Calculated properties

Within r²SCAN+rVV10 and r²SCAN, ZnTe (F-43m) is found to have an electron Fröhlich coupling constant of 0.238, an electron-polaron binding energy Eb of 6.1 meV, a polaron mass for electrons of 0.12 m_0, a hole–LO-phonon Fröhlich coupling αh of 0.495, a hole polaron binding energy of 13 meV and a polaron-renormalised hole mass of 0.56 m_0. cubic MgCsF3 (Pm-3m, #221) was studied in r²SCAN, where its electron Fröhlich coupling constant equals 3.05, its electron-polaron binding energy Eb equals 165 meV, its polaron mass for electrons equals 0.85 m_0, its hole–LO-phonon Fröhlich coupling αh equals 8.19 and its averaged LO-phonon energy ELO equals 52 meV. Within r²SCAN, orthorhombic SnSr2Se3F2 (Pnma, #62) is found to have an electron Fröhlich coupling constant of 2.12, an electron-polaron binding energy Eb of 62 meV, a polaron mass for electrons of 0.91 m_0 and an averaged LO-phonon energy ELO of 28 meV. monoclinic MoMgCa2O6 (P21/c, #14) was studied in r²SCAN, where its electron Fröhlich coupling constant equals 3.12, its electron-polaron binding energy Eb equals 251 meV and its averaged LO-phonon energy ELO equals 77 meV. CuInSiS4 (I-4) was studied in r²SCAN, where its electron Fröhlich coupling constant equals 0.585, its electron-polaron binding energy Eb equals 19 meV, its polaron mass for electrons equals 0.32 m_0, its hole–LO-phonon Fröhlich coupling αh equals 1.35 and its hole polaron binding energy equals 45 meV. orthorhombic BeHgS2 (Pmn21, #31) was studied in r²SCAN, where its electron Fröhlich coupling constant equals 0.856, its electron-polaron binding energy Eb equals 26 meV, its polaron mass for electrons equals 0.28 m_0, its hole–LO-phonon Fröhlich coupling αh equals 1.85, its hole polaron binding energy equals 59 meV and its polaron-renormalised hole mass equals 1.6 m_0. orthorhombic MoMgTeO6 (P21212, #18) was studied in r²SCAN+rVV10 and r²SCAN, where its electron Fröhlich coupling constant equals 3.58, its electron-polaron binding energy Eb equals 243 meV, its polaron mass for electrons equals 4.9 m_0, its hole–LO-phonon Fröhlich coupling αh equals 6.27 and its averaged LO-phonon energy ELO equals 65 meV. MgIn2N2 (R-3m) was studied in r²SCAN, where its electron Fröhlich coupling constant equals 0.286, its electron-polaron binding energy Eb equals 18 meV, its polaron mass for electrons equals 0.095 m_0, its hole–LO-phonon Fröhlich coupling αh equals 0.946, its hole polaron binding energy equals 61 meV and its polaron-renormalised hole mass equals 0.76 m_0. Within r²SCAN, rhombohedral AlBiF6 (R-3, #148) is found to have an electron Fröhlich coupling constant of 5.01, an electron-polaron binding energy Eb of 288 meV, a polaron mass for electrons of 4.0 m_0, a hole–LO-phonon Fröhlich coupling αh of 15.1 and an averaged LO-phonon energy ELO of 53 meV. TlCuHfSe3 (Cmcm) was studied in r²SCAN, where its electron Fröhlich coupling constant equals 1.76, its electron-polaron binding energy Eb equals 31 meV, its polaron mass for electrons equals 0.85 m_0, its hole–LO-phonon Fröhlich coupling αh equals 1.74, its hole polaron binding energy equals 30 meV and its polaron-renormalised hole mass equals 0.77 m_0. orthorhombic TlTeF5 (Pnma, #62) was studied in r²SCAN+rVV10 and r²SCAN, where its electron Fröhlich coupling constant equals 7.18, its hole–LO-phonon Fröhlich coupling αh equals 9.96 and its averaged LO-phonon energy ELO equals 29 meV. tetragonal Mg5Te4S (I-4m2, #119) was studied in r²SCAN+rVV10 and r²SCAN, where its electron Fröhlich coupling constant equals 0.682, its electron-polaron binding energy Eb equals 27 meV, its polaron mass for electrons equals 0.32 m_0, its hole–LO-phonon Fröhlich coupling αh equals 1.31 and its hole polaron binding energy equals 52 meV.